tetragonal Mg₂CdZn₂S₅ (I4̄m2), 600 K by r²SCAN → lattice thermal conductivity (a) 4.9 W/(m K), lattice thermal conductivity (b) 4.9 W/(m K), lattice thermal conductivity (c) 2.8 W/(m K)
trigonal RbLiWO₄ (P31c) by RS-DDH → computed band gap 8.07 eV